When zirconium tantalum carbide (Zr2TaC2) (P-3m1) is calculated with r²SCAN, the compression modulus is 171 GPa.